First-principles data

[r2SCAN] SrMg₂Si₂ (strontium magnesium silicide) (I4/mmm): cell volume (Z = 2) = 225.5 Å³, volume per atom = 22.55 Å³
[PBEsol] Al3NO7 (R3m): cell volume (hexagonal axes, 33 atoms) = 340.9 Å³